DFT results

Task: estimate the DFT (PBEsol) result for ScCoFeGe2 in I-4m2.
Answer: volume of the unit cell 144.6 Å³, number of atoms in the cell 10 and volume per atom 14.46 Å³

Q: What does Stillinger-Weber (force field) give for ordered Cd0.6Zn0.4Te0.2Se0.8 in #8?
A: The cell volume V is 533.2 Å³, the number of atoms in the cell is 20 and the volume per atom is 26.66 Å³.

Task: estimate the r2SCAN meta-GGA result for Y2RhAl8 in #123.
Answer: conventional cell volume (Z = 1) 202.3 Å³

Q: What does r²SCAN+D3(BJ) give for β-KrF2?
A: The volume of the unit cell (Z = 2) is 118.8 Å³.